Computed values

We ran DFT-r2SCAN on Y₃Fe₃Bi (space group P6₃/m) and found that its energy above the convex hull is 111 meV/atom, its cohesive energy (E_coh) is 4.34 eV per atom, its electronic density of states at the Fermi level N(E_F) is 0.63 per eV per atom, its unrenormalized Sommerfeld coefficient γ_0 is 10.43 mJ/(mol K²), its theoretical density is 6.61 g/cm³ and its formation enthalpy with spin-orbit coupling is -0.240 eV per atom. We ran DFT-r2SCAN on Y₂Ni₃RhAs₄ (space group P4̄m2) and found that its energy above the convex hull is 72 meV/atom, its cohesive energy (E_coh) is 4.78 eV per atom, its electronic density of states at the Fermi level N(E_F) is 0.41 per eV per atom, its unrenormalized Sommerfeld coefficient γ_0 is 9.8 mJ/(mol K²) and its theoretical density is 7.69 g/cm³. When Rh₅AuIn₄ (space group P4/mmm) is calculated with DFT-r2SCAN, the energy above the convex hull is 38 meV/atom, the cohesive energy (E_coh) is 4.41 eV per atom, the electronic density of states at the Fermi level N(E_F) is 0.38 per eV per atom, the unrenormalized Sommerfeld coefficient γ_0 is 9.0 mJ/(mol K²), the theoretical density is 11.92 g/cm³ and the formation enthalpy with spin-orbit coupling is -0.390 eV per atom. When SrPt₂GeSb (space group P2₁/m) is calculated with DFT-r2SCAN, the energy above the convex hull is 0.0 meV/atom, the cohesive energy (E_coh) is 4.78 eV per atom, the electronic density of states at the Fermi level N(E_F) is 0.40 per eV per atom, the unrenormalized Sommerfeld coefficient γ_0 is 4.75 mJ/(mol K²), the theoretical density is 10.38 g/cm³ and the formation enthalpy with spin-orbit coupling is -0.838 eV per atom.